DFT results

Ga3InP2Sb2 (No. 156) by HISS → cell volume 203.0 Å³, number of formula units Z 1, volume per atom 25.37 Å³